First-principles data

| formula | symmetry | method | result |
|---|---|---|---|
| MgSbO₃ | R-3 | r2SCAN | volume of the conventional unit cell (hexagonal axes) 369.4 Å³; number of formula units Z 6 |
| Mg₂In₂Te₅ | P-3m1 | HSE06 | volume of the conventional unit cell (9 atoms) 302.9 Å³; volume per atom 33.66 Å³ |
| RbCuAlN₂ | P-4m2 | PET-OMat-S (machine-learned potential) | volume of the conventional unit cell (5 atoms) 85.01 Å³ |
| IrPd3 | Pm-3m | r2SCAN | volume of the conventional unit cell (4 atoms) 58.86 Å³ |
| Li₄Mg₂Sn₂SeS₇ | P1 | SevenNet-0 (machine-learned potential) | volume of the conventional unit cell 373.2 Å³; number of formula units Z 1 |
| Zr₂PdNi₃Al₂ | P3m1 | OFR2 | volume of the conventional unit cell (Z = 1) 119.6 Å³ |
| NaAlS₂ | R3m | r2SCAN | volume of the conventional unit cell (hexagonal axes, 12 atoms) 234.2 Å³ |
| ScAl₂N₃ | I-4m2 | SevenNet-0 (machine-learned potential) | volume of the conventional unit cell 142.5 Å³; number of atoms in the cell 12 |
| WC-type vanadium nitride | P-6m2 | r2SCAN | volume of the conventional unit cell 17.09 Å³; number of formula units Z 1; volume per atom 8.545 Å³ |
| Ti₃Ga | Pm-3m | r2SCAN | volume of the conventional unit cell (4 atoms) 64.32 Å³ |
| Sc2InAlN4 | Pmmm | PBE | volume of the conventional unit cell 89.44 Å³; number of atoms in the cell 8; volume per atom 11.18 Å³ |
| Sr2SiF8 | C2/m | TM | volume of the conventional unit cell (22 atoms) 308.8 Å³ |